Calculated properties

compound; symmetry; system; functional; remark; result
monoclinic VNaO2F2; P2_1, #4; F vacancy, at (0.36, 0.5, 0.24) on Wyckoff site 2a, growth optimized to form this defect; r2SCAN with HSE06 band edges; further charges may be stable; "formation energy in the +1 charge state with the Fermi level at the valence band maximum -2.03 eV; formation energy in the 0 charge state with the Fermi level at the valence band maximum 0.47 eV"
Li2ScSbSe4; P2/m; -; r2SCAN; -; r2SCAN E_g w/o SOC 1.27 eV
junction between GaAs and GaAs1−xPx (x = 0.5625), strained to GaAs (001); -; -; HSE06+SOC; -; "CBM of GaAs0.4375P0.5625 relative to GaAs 0.254 eV; VBM of GaAs relative to GaAs0.4375P0.5625 0.152 eV; computed E_g(GaAs) 1.304 eV; computed E_g(GaAs0.4375P0.5625) 1.711 eV"
cubic Ag2Li3Ge3; Pn-3m, #224; -; r2SCAN; -; "average atomic basin volume of lithium from Bader analysis 3.7 Å³; average atomic basin volume of silver from Bader analysis 22.6 Å³; average atomic basin volume of germanium from Bader analysis 24.5 Å³"
triclinic AlRaSi5O2N7; P1, #1; -; r2SCAN; -; "mean atoms-in-molecules (AIM) charge on Ra 1.63 e; mean atoms-in-molecules (AIM) charge on Al 2.53 e; mean atoms-in-molecules (AIM) charge on Si 3.22 e; mean atoms-in-molecules (AIM) charge on O -1.71 e; mean atoms-in-molecules (AIM) charge on N -2.40 e"
monoclinic V3BaO8; Cm, #8; -; r2SCAN; -; "shear modulus G 33 GPa; Young modulus 90 GPa"
Au(111) on a BaCu2O2(100) substrate; -; -; r2SCAN+rVV10; this method failed a lab check: work of separation; ideal work of separation (W_sep) 1.19 J/m^2
monoclinic HgAg2SiTe2Se2; C2, #5; -; r2SCAN+rVV10 and r2SCAN; -; "stiffness matrix element C11 44.4 GPa; stiffness matrix element C12 25.4 GPa; stiffness matrix element C13 22.8 GPa; stiffness matrix element C22 48.3 GPa; stiffness matrix element C23 33.7 GPa; stiffness matrix element C33 59.9 GPa"
ZrSiO4; I41/amd; +4.5% biaxial strain in the (110) plane; SevenNet-l3i5 (machine-learned potential); -; "energy difference ΔE with respect to the unstrained lattice 39.74 meV/atom; mean in-plane stress (negative in compression) 12.34 GPa"
Sc2GaAl3N6; P3m1; As substituting for N (site 5 of 6), 1 in 24; HSE06; -; "computed maximum gap around the Fermi energy 1.214 eV; computed occupied-unoccupied gap 1.214 eV"
hexagonal Sc3Si; P6_3/mmc, #194; -; PET-OMat-S (machine-learned potential); -; lowest Γ-point phonon frequency excluding acoustic modes (imaginary reported as negative) 101.5 1/cm
tetragonal Au3Zr2; I4/mmm, #139; -; r2SCAN; -; "interband contribution to ε_2 at 3 eV 14; interband contribution to ε_2 at 5 eV 12"